1. Mg(OH)2·H2O (P1): r2SCAN+rVV10 density 2.01 g/cm^3, atomization energy per atom 4.03 eV/atom